DFT results

Q: What does PBEsol give for LuAsO4 [P4/nbm]?
A: The cell volume V is 132.4 Å³ and the number of formula units Z is 2.

Q: What does PBEsol give for LiNbO3-type ZnGeO3 [R3c]?
A: The cell volume V (hexagonal axes, 30 atoms) is 286.6 Å³.

Task: estimate the r2SCAN+rVV10 result for PtNiF2 [R-3m].
Answer: cell volume V (hexagonal axes, Z = 3) 170.1 Å³ and volume per atom 14.18 Å³

Task: estimate the r2SCAN result for NaNi2AlO6 [C2/m].
Answer: cell volume V 225.6 Å³, number of formula units Z 2 and volume per atom 11.28 Å³

Q: What does r2SCAN give for Mg4Ta6Mo6InGeC9 [Cm]?
A: The cell volume V (54 atoms) is 745.7 Å³ and the volume per atom is 13.81 Å³.

Task: estimate the Stillinger-Weber (force field) result for Cd3SeTe2 [P3m1].
Answer: cell volume V (6 atoms) 190.8 Å³

Q: What does SevenNet-0 (machine-learned potential) give for Mg4CuGa [C2/c]?
A: The cell volume V is 478.6 Å³ and the number of formula units Z is 4.

Q: What does r2SCAN+U give for NiSiF6 [R-3]?
A: The cell volume V (hexagonal axes, Z = 3) is 259.0 Å³.